First-principles data

Within DFT-r2SCAN, V4InAlC2 [P-6m2] is found to have a room-temperature resistivity of 25.5 μΩ cm.
SiSe2 (010) grown on Ca4P2O (101) was studied in r²SCAN+rVV10, where its work of separation (WoS) equals 0.422 J/m2, its minimum atom–atom distance between film and substrate equals 3.06 angstrom and its interface dipole potential step ΔV equals 0.786 eV.